First-principles data

With DFT-PBEsol, we obtain for tetragonal Gd3Si2 (P4/mbm, No. 127) (remark: another spin order may be lower) a total spin moment of 22.23 μB/formula unit.
Calculations on Pb2PaO4Cl (P4/mmm) with DFT-r2SCAN yield a total spin moment of 0.00 μB/formula unit.
With DFT-r2SCAN, we obtain for hexagonal PtB (P63/mmc, No. 194) a total spin moment of 0.00 μB/formula unit.
Calculations on tetragonal Li2BaGeTe4 (I-42m, No. 121) with DFT-HSE06 yield a total spin moment of 0.00 μB/formula unit.
With DFT-r2SCAN, we obtain for orthorhombic UNiSi2 (Cmcm, No. 63) a total spin moment of 0.00 μB/formula unit.
Calculations on tetragonal KOsCuP2 (I-4m2, No. 119) with DFT-r2SCAN yield a total spin moment of 0.00 μB/formula unit.
Calculations on tetragonal Ni4Ag3 (I4/mmm, No. 139) with BEEF-vdW (remark: another spin order may be lower) yield a total spin moment of 2.06 μB/formula unit.
With r²SCAN+rVV10, we obtain for rhombohedral Mg2SnI6 (R3m, No. 160) a total spin moment of 0.00 μB/formula unit.